Calculated properties

crystal, space group, functional, result
Hf-Fe-Ga compound Hf3Fe8Ga, No. 160, DFT (r2SCAN), "unit cell volume (hexagonal axes, Z = 3) 503.6 Å³; volume per atom 13.99 Å³"
alpha-CuInSe2, -, HSE06+D3, volume of the unit cell (16 atoms) 380.0 Å³; volume per atom 23.75 Å³